First-principles data

Q: What does DFT-r2SCAN give for the (001) surface of PbY2Te4 in P2/m?
A: The specific surface energy is 0.2 J/m2.

Task: estimate the phonons alone in r2SCAN, at 300 K result for orthorhombic Y3Ge5.
Answer: electronic mean free path ℓ at T = 300 K from r²SCAN, with any spin–orbit coupling correction included 3.0 nm and phonon-limited electrical resistivity at 300 K 123.08 uOhm cm